Computed values

formula  symmetry  method  cell volume per atom [Å³/atom]
O₉Pa₃Pu₂  I4̄m2, No. 119  r²SCAN  14.5